{"formula": "OPYZn", "sg": "#166", "case": "substitutional vanadium impurity at the zinc site", "xc": "r2SCAN with HSE06 band edges", "ZPL position for electron capture by a center of charge +1 [eV]": 1.24, "lattice reorganization energy λ (e⁻ capture, initial q = +1) [eV]": 0.28, "average phonon energy for electron capture in charge state +1 [meV]": 37, "vertical emission energy for radiative electron capture by the +1 state [eV]": 0.96}
{"formula": "Bi6O20P4Sr", "sg": "#2", "case": "substitutional fluorine impurity at the oxygen site, lattice site 2i, frac. coords [0.32, 0.91, 0.9]", "xc": "r2SCAN with HSE06 band edges", "remark": "further charges may be stable", "zero-phonon line for hole capture in charge state -1 [eV]": 3.75, "structural relaxation energy after a defect of charge -1 captures a hole [eV]": 1.07, "mean energy of the phonons coupled to hole capture by a centre of charge -1 [meV]": 46, "lower bound on the HR factor for hole capture at charge -1": 23.0, "ΔEb (classical, nonradiative hole capture, q = -1) [eV]": 1.69, "emission peak energy for radiative hole capture in charge state -1 [eV]": 2.69}